Calculated properties

Task: estimate the DFT-LDA result for tetragonal Ni2RuW in #119.
Answer: density of electronic states g(E) within roughly 0.2 eV on either side of the Fermi level 0.885 states/eV per atom and mean carrier speed at the Fermi energy 2.819 10⁵ m/s

Task: estimate the GGA-PBEsol result for rhombohedral Pt3Sc4 in #166.
Answer: density of electronic states g(E) within roughly 0.2 eV on either side of the Fermi level 0.606 states/eV per atom, Voigt–Reuss–Hill shear modulus 46.43 GPa, VRH-averaged elastic modulus E 123.7 GPa, C11 181.8 GPa, C12 102.0 GPa and C13 89.05 GPa

Q: What does GGA-PBEsol give for orthorhombic Al2Fe3B2 in #65?
A: The density of electronic states g(E) within roughly 0.2 eV on either side of the Fermi level is 0.613 states/eV per atom, the spin polarisation in the vicinity of the Fermi level is 12.39 % and the highest spin magnetic moment among all atomic sites is 1.009 μB.

Q: What does r2SCAN+SOC give for trigonal LaMg2As2 in #164?
A: The density of electronic states g(E) within roughly 0.2 eV on either side of the Fermi level is 0.360 states/eV per atom.